First-principles data

LDA gives NS2 (P-1) (pressure: 4.5 GPa) a compression modulus of 61 GPa.
r²SCAN+rVV10 predicts that Y8SbAs3Te4 (R-3m) has a real dielectric function ε_1(633 nm) of 6.1 and an ε_2 at 633 nm of 4.4.
r²SCAN+SOC predicts that BaSrMgSbAs (Cmc2_1) has a valence-band spin-splitting energy of 0.00 meV, a conduction-electron spin splitting of 0.00 meV and a coefficient α of the linear-in-k spin splitting in the conduction band of 0.07 eV Å.
r2SCAN predicts that Sr2PdAuP2 (P-6m2) has a DOS at E_F with SOC of 0.18 per eV per atom.